Simulation summary

At the BLYP level, trigonal LuBaO₆I (P312) ((0001) in-plane biaxial strain of +3%, no out-of-plane cell relaxation) shows an E_strained − E_unstrained of 21.20 meV/atom and an average in-plane normal stress (+ tensile, − compressive) of 5.957 GPa.